DFT results

Formula & Space group & Method & Remark & Result \\
\hline
non-crystalline Zr51Y49 & - & r²SCAN & a learned potential made the glass; some cells are partly ordered & density d 5.36 g/cm^3 \\
Ge38Si14Se33.1S14.9 glass & - & a learned potential & - & volumetric mass density 3.797 g/cm^3; atomic number density ρ0 36.610 atoms/nm³; average CN 3.032 \\
VNbRh6 & P4/mmm & r²SCAN & - & ρ_calc 11.32 g/cm^3; average nearest-neighbor distance 2.674 Å; length of lattice vector a 5.410 Å; c-axis length 3.815 Å; mean distance d_avg of the 12 nearest atoms from the Nb site 2.721 Å \\
Hf3Zr7TlC9Sb & P3m1 & r²SCAN & - & ρ_calc 8.67 g/cm^3; energy relative to competing phases 20 meV/atom; energy of cohesion 7.23 eV atom⁻¹; DOS(EF) 0.21 per eV per atom \\